* AuK4P2Rb [R-3m, rhombohedral]: PET-MAD-S 1.6+D3(BJ) (machine-learned potential) cell volume V (hexagonal axes, 24 atoms) 707.1 Å³
* Li2CO3 [C2/m]: r2SCAN unit cell volume (Z = 4) 213.1 Å³